First-principles data

- Ba3CaNb2O9 in P-3m1, holes: r2SCAN + SOC peak τ-scaled power factor σS²/τ at 300 K 32 ×10¹⁰ W/(m K² s), peak τ-scaled power factor σS²/τ at 600 K 48 ×10¹⁰ W/(m K² s), peak τ-scaled power factor σS²/τ at 900 K 54 ×10¹⁰ W/(m K² s)
- RuTaSi in Pnma, No. 62: r2SCAN meta-GGA N(EF) with SOC 0.63 per eV per atom, SOC-corrected cohesive energy 6.80 eV atom⁻¹
- Cr2Tl3LiCl9 in P-3m1, No. 164: HSE06 hybrid DFT maximum magnitude of the atomic-sphere moment μ(Cr) 3.13 μ_B
- Cu3Ir in Pm-3m, No. 221: SevenNet-0 (machine-learned potential) wavenumber of the lowest-lying optical phonon at the Brillouin zone centre (negative if imaginary) 129.1 cm⁻¹